DFT results

Al2Si2O7 (Aea2)
functional: r2SCAN meta-GGA
D_calc: 2.61 g/cm³
E_compound − E_competing phases: 61 meV per atom
cohesive energy (E_coh): 6.40 eV per atom
observed: Al2Si2O7 (metakaolinite): density = 2.6 g/cm³ (298 K)

amorphous Sb15Ge9Te56S20
functional: r2SCAN+rVV10
remark: a learned potential made the glass
material density: 5.13 g/cm³

NiV4S8 (C2/m)
functional: r2SCAN meta-GGA
D_calc: 3.91 g/cm³
E_compound − E_competing phases: 22 meV per atom
cohesive energy (E_coh): 4.64 eV per atom

AlV2O4 (I4_1/amd)
functional: r2SCAN+U
D_calc: 4.53 g/cm³
E_compound − E_competing phases: -46 meV per atom
DOS at the Fermi level: 0.12 per eV per atom